Calculated properties

1. MoVPt2S8 (P2), same cell size and shape as MoVPt2Se8: PBEsol+DMFT γ_el 43.86 mJ/(mol K²)
2. MnPt5 (P4/mmm): DFT-r2SCAN formation energy relative to the convex hull 89 meV/atom, cohesive energy per atom 5.54 eV per atom, DOS at the Fermi level 1.13 per eV per atom, bare Sommerfeld coefficient 15.96 mJ/(mol K²), D_calc 18.94 g cm⁻³, formation energy per atom including spin-orbit coupling -0.259 eV per atom
3. ScRu4B4 (I41/acd): DFT-r2SCAN formation energy relative to the convex hull 61 meV/atom, cohesive energy per atom 6.50 eV per atom, DOS at the Fermi level 0.80 per eV per atom, bare Sommerfeld coefficient 17.10 mJ/(mol K²), D_calc 8.13 g cm⁻³
4. Fe2TeS3 (Pm): DFT-r2SCAN formation energy relative to the convex hull 156 meV/atom, cohesive energy per atom 3.71 eV per atom, DOS at the Fermi level 0.40 per eV per atom, bare Sommerfeld coefficient 5.64 mJ/(mol K²), D_calc 4.85 g cm⁻³, formation energy per atom including spin-orbit coupling -0.298 eV per atom